amorphous Zn53In47 oxide by r²SCAN+rVV10 (remark: a learned potential made the glass) => Cahill-Pohl minimum thermal conductivity at 300 K 0.91 W/(m K), Cahill-Pohl minimum thermal conductivity at high temperature 1.0 W/(m K), longitudinal speed of sound 5.13 km/s, transverse speed of sound 2.46 km/s
rhombohedral Ca₃Pd₂Cu₇ [No. 166] by r2SCAN meta-GGA (remark: metallic, and in good metals electrons carry most of the heat) => bulk over shear modulus 2.61, longitudinal sound speed 4.57 km/s, transverse sound speed 2.30 km/s, mean sound speed 2.58 km/s, Debye temperature 303 K, minimum lattice thermal conductivity 0.79 W/(m K)